DFT-r2SCAN predicts that Hf4Cu2Zn5 (P2/m, No. 10) has an enthalpy of formation of -0.14 eV atom⁻¹. HSE06+D3(BJ) gives Sn2TiS3Se3 (P3m1, No. 156) an enthalpy of formation of -0.80 eV atom⁻¹. DFT-r2SCAN predicts that Co2IrPd (P4/mmm, No. 123) has an enthalpy of formation of 0.06 eV atom⁻¹. revTPSS predicts that LuOsSi3 (I4mm, No. 107) (remark: doubtful: the pseudopotential, basis or grid may have caused an error) has an enthalpy of formation of -0.63 eV atom⁻¹. r2SCAN+rVV10 predicts that C16H13Br2NO (P2_1/m, No. 11) has an enthalpy of formation of -0.06 eV atom⁻¹. DFT-r2SCAN gives MgSc5N6 (C2/m) an enthalpy of formation of -1.86 eV atom⁻¹. RPA@r2SCAN gives TiIrRuGe (I-4m2, No. 119) an enthalpy of formation of -0.63 eV atom⁻¹. DFT-r2SCAN predicts that Nb2O3F3 (R-3m, No. 166) has an enthalpy of formation of -3.14 eV atom⁻¹. DFT-r2SCAN predicts that SrNi3 (Cmcm, No. 63) has an enthalpy of formation of 0.04 eV atom⁻¹. DFT-HSE06 predicts that ordered Hf0.25Ti0.75O2 (Ia-3, No. 206) has an enthalpy of formation of -3.09 eV atom⁻¹. GAM predicts that Mg3NBi (Pm-3m) has an enthalpy of formation of -0.06 eV atom⁻¹. DFT-r2SCAN gives WFe22B6 (F-43m, No. 216) an enthalpy of formation of -0.12 eV atom⁻¹. MS-PBEl gives NbVInC (P-3m1, No. 164) (remark: doubtful: it includes the strain energy of another functional's geometry) an enthalpy of formation of -0.42 eV atom⁻¹. DFT-r2SCAN gives Ba2Rh3Sn5 (Ibam, No. 72) an enthalpy of formation of -0.62 eV atom⁻¹. BLYP predicts that filled skutterudite LaFe4Sb12 has an enthalpy of formation of -0.06 eV atom⁻¹. r2SCAN+rVV10 predicts that Ag2CdSnTe3Se (Cm, No. 8) has an enthalpy of formation of -0.26 eV atom⁻¹. rev-vdW-DF2 predicts that CsTbCdSe3 (Cmcm, No. 63) has an enthalpy of formation of -1.39 eV atom⁻¹. DFT-r2SCAN predicts that Pt2Al3Ge (Pnma) has an enthalpy of formation of -0.83 eV atom⁻¹. r2SCAN+U+rVV10 gives NaGdTiO4 (Pbcm, No. 57) an enthalpy of formation of -3.25 eV atom⁻¹. DFT-r2SCAN predicts that Zr3ZnAl3Ge2 (P-62m) has an enthalpy of formation of -0.56 eV atom⁻¹. DFT-PBEsol predicts that Pb3SrTa2Se9 (P-3m1, No. 164) has an enthalpy of formation of -0.53 eV atom⁻¹. DFT-r2SCAN predicts that Sr2Lu2O5 (Pbam, No. 55) has an enthalpy of formation of -3.43 eV atom⁻¹. r2SCAN+rVV10 predicts that CH7N7O4 (Pc, No. 7) has an enthalpy of formation of -0.21 eV atom⁻¹. DFT-r2SCAN predicts that Hf2Mn2Al (P4/mbm, No. 127) has an enthalpy of formation of -0.18 eV atom⁻¹.